Computed values

Calculations on Sr3Pd (P21/c) with r2SCAN+rVV10 yield a conventional cell volume (Z = 4) of 621.0 Å³.
Calculations on Cu2ZnSnS4 (C2) with PET-MAD-S 1.6 (machine-learned potential) yield a conventional cell volume of 318.0 Å³ and a number of formula units Z of 2.
Calculations on AsAl3N3Sb (Cm) with HISS yield a conventional cell volume (Z = 2) of 303.1 Å³ and a volume per atom of 18.94 Å³.
With r2SCAN+U, we obtain for YFeSc2O6 (P63/mmc) a conventional cell volume (20 atoms) of 306.8 Å³.
Calculations on LaAuOTe (P4/nmm) with r²SCAN yield a conventional cell volume of 176.8 Å³ and a number of atoms in the cell of 8.
With r²SCAN, we obtain for Ag10InSn (C2/m) a conventional cell volume of 435.4 Å³ and a number of atoms in the cell of 24.
With rev-vdW-DF2, we obtain for Pb8SSe7 (Amm2) a conventional cell volume (32 atoms) of 928.8 Å³.
With DFT-LDA, we obtain for K3In4Bi4 (I4/mmm) a conventional cell volume of 761.2 Å³, a number of atoms in the cell of 22 and a volume per atom of 34.60 Å³.
With r²SCAN, we obtain for Ag6ZnIn2 (P42/mnm) a conventional cell volume (18 atoms) of 323.1 Å³.
With GGA-PBEsol, we obtain for LaAl4AgS8 (R3m) a conventional cell volume (hexagonal axes, Z = 3) of 842.0 Å³.
With PET-MAD-S 1.6 (machine-learned potential), we obtain for In2Al4N3As3 (P3m1) a conventional cell volume (12 atoms) of 212.9 Å³.
With HISS, we obtain for La3Au2 (I4/mmm) a conventional cell volume (Z = 2) of 304.5 Å³.
Calculations on ZnHfBi (P4/nmm) with PET-OMat-S (machine-learned potential) yield a conventional cell volume of 136.1 Å³ and a number of atoms in the cell of 6.
With GGA-PBEsol, we obtain for Hg5S2Te3 (I-4m2) a conventional cell volume of 611.9 Å³, a number of formula units Z of 2 and a volume per atom of 30.59 Å³.
With GGA-PBEsol, we obtain for Al2GaN3 (Immm) a conventional cell volume of 104.0 Å³ and a number of formula units Z of 2.
Calculations on Sc2In2P3F3 (C2) with PET-MAD-S 1.6+D3(BJ) (machine-learned potential) yield a conventional cell volume of 401.3 Å³ and a number of atoms in the cell of 20.